Simulation summary

DFT-r2SCAN predicts that Ag2Au7Zn2 (P-1) has an energy above hull of 57 meV/atom, a cohesive energy of 3.04 eV/atom, a states at Fermi level of 0.26 per eV per atom, an unenhanced Sommerfeld coefficient of 6.8 mJ/(mol K²), a density of 15.02 g/cm³ and a formation energy with spin-orbit coupling of -0.076 eV/atom.

DFT-r2SCAN predicts that Y4SiCSb (Cmcm) has an energy above hull of 45 meV/atom, a cohesive energy of 5.29 eV/atom, a states at Fermi level of 0.55 per eV per atom, an unenhanced Sommerfeld coefficient of 9.03 mJ/(mol K²), a density of 4.98 g/cm³ and a formation energy with spin-orbit coupling of -0.816 eV/atom.

DFT-r2SCAN gives Cu2HgSnSeS3 (Cm) a vibrational entropy (50 K) of 52.0 J/(mol K), a vibrational entropy (100 K) of 120.0 J/(mol K), a vibrational entropy (200 K) of 225.6 J/(mol K), a vibrational entropy (298 K) of 297.6 J/(mol K), a vibrational entropy (600 K) of 432.0 J/(mol K) and a vibrational entropy (1000 K) of 532.8 J/(mol K).

PBEsol+DMFT gives La3NiO (Pm-3m) an electronic heat capacity coefficient γ of 18.365 mJ/(mol K²).

DFT-r2SCAN gives SiC3O8 (C2) a mean linear thermal expansion coefficient at 300 K of 6.595 10⁻⁶/K, a mean Grüneisen parameter at 300 K of 0.807, a heat capacity at constant pressure at 300 K of 149.2 J/(mol K) and an entropy at 298.15 K of 110.64 J/(mol K).

DFT-r2SCAN gives the NiSn-based alloy with site fractions of 4/10 Pt on the Ni sublattice and 5/10 Sb on the Sn sublattice a volume change on forming from the elements of -12.3 %, a heat of formation of -0.409 eV/atom and an energy above competing phases of 0.013 eV/atom.

PET-OMAD-S (machine-learned potential) gives TaB2 (R-3m) an entropy at 298.15 K of 48.45 J/(mol K). When TaB2 (P6/mmm) is measured, the standard entropy is 44.4 J/(mol K) (298 K).

DFT-r2SCAN predicts that NiRhP (P4/nmm) has an energy above hull of 0.0 meV/atom, a cohesive energy of 5.20 eV/atom, a states at Fermi level of 0.12 per eV per atom, an unenhanced Sommerfeld coefficient of 0.81 mJ/(mol K²) and a density of 9.00 g/cm³.

DFT-r2SCAN predicts that Ti2MnIr2AuAl2 (P-4m2) has an energy above hull of 80 meV/atom, a cohesive energy of 5.41 eV/atom, a states at Fermi level of 0.30 per eV per atom, an unenhanced Sommerfeld coefficient of 5.60 mJ/(mol K²), a density of 11.44 g/cm³ and a formation energy with spin-orbit coupling of -0.732 eV/atom.

PBEsol+DMFT gives Ti2W7 (P-3m1) an electronic heat capacity coefficient γ of 17.514 mJ/(mol K²).

r²SCAN+U predicts that perovskite YCrO3 has an isochoric heat capacity (50 K) of 9.0 J/(mol K), an isochoric heat capacity (100 K) of 32.0 J/(mol K), an isochoric heat capacity (200 K) of 72.5 J/(mol K), an isochoric heat capacity (298 K) of 94.5 J/(mol K), an isochoric heat capacity (600 K) of 115.5 J/(mol K) and an isochoric heat capacity (1000 K) of 121.5 J/(mol K).

DFT-r2SCAN gives SrPdCuIn (R3m) an energy above hull of 83 meV/atom, a cohesive energy of 3.50 eV/atom, a states at Fermi level of 0.46 per eV per atom, an unenhanced Sommerfeld coefficient of 4.32 mJ/(mol K²) and a density of 6.49 g/cm³.

DFT-r2SCAN gives amorphous Co75B20Ni5 (remark: a learned potential made the glass) a vibrational entropy at 300 K of 3.04 k_B per atom and a zero-point energy of 48.3 meV/atom.

PBEsol+DMFT gives LuNiSiN (P4/nmm) an electronic heat capacity coefficient γ of 4.160 mJ/(mol K²).

DFT-r2SCAN predicts that Ca8MgPd2 (C2/m) has an energy above hull of 50 meV/atom, a cohesive energy of 2.69 eV/atom, a states at Fermi level of 0.83 per eV per atom, an unenhanced Sommerfeld coefficient of 21.6 mJ/(mol K²) and a density of 2.57 g/cm³.

PBEsol+DMFT predicts that Ti2TaC (P63/mmc) (at 5 GPa) has an electronic heat capacity coefficient γ of 9.556 mJ/(mol K²).